| formula | symmetry | system | functional | remark | result |
|---|---|---|---|---|---|
| ordered ZnS$_{0.5}$Te$_{0.5}$ (11-20) surface | R3m, rhombohedral | 8.1 Å thick film | WC | - | surface formation energy 0.30 J/m2 |
| silver tetrachloroaurate | C2/c, monoclinic | V$_{\mathrm{Au}}$, assuming phase equilibrium with the bulk decomposition products | r2SCAN+rVV10 with HSE06 band edges | further charges may be stable | midgap formation energy 2.50 eV |
| Mo$_{2}$CuRh | I4/mmm, tetragonal | - | LDA | - | calculated E$_{gap}$ 0.00 eV |
| YCuP | P-62m, hexagonal | - | PET-OMat-S (machine-learned potential) | - | C$_{11}$ 99.84 GPa; C$_{12}$ 112.0 GPa; C$_{13}$ 72.32 GPa; C$_{33}$ 175.3 GPa; C$_{44}$ 64.36 GPa |
| Sr$_{2}$Mg$_{3}$Au$_{2}$ | C2/m, monoclinic | - | r2SCAN | - | wavelength of the dip in reflectivity 690 nm; reflectivity at the dip wavelength 66 % |
| AgBiSnSe$_{3}$ | P2$_{1}$/m, monoclinic | - | r2SCAN + SOC | - | valence-band spin-splitting energy 0.00 meV; valence-band spin-splitting strength α$_{v}$ 0.00 eV Å; conduction-band spin splitting 0.00 meV; spin-splitting strength α in the conduction band 0.00 eV Å |
| SrMg2As2 | P-3m1 | (10-12) surface, ending in half a plane of Sr over Mg | r2SCAN+rVV10 | - | surface formation energy 0.90 J/m2 |
| Al(OH)$_{2}$Br·2H$_{2}$O | C2/c, monoclinic | - | r2SCAN+rVV10 | without LO-TO splitting | highest Γ-point phonon frequency 3741 1/cm |
| Na$_{3}$Tl$_{3}$OsO$_{8}$ | C2/m, monoclinic | - | r2SCAN | - | modulus of the Os atomic spin moment with SO coupling 0.88 Bohr magnetons |
| ordered Mg$_{0.125}$Zn$_{0.875}$O | Cm, monoclinic | - | r2SCAN | - | atomic volume 11.8 Å³/atom |
| MgGa$_{6}$Al | P4/mmm, tetragonal | P = 2.5 GPa | HSEsol | - | calculated E$_{gap}$ 0.00 eV |
| CsRaAs | F-43m | - | HSE06 | - | calculated E$_{gap}$ 0.89 eV |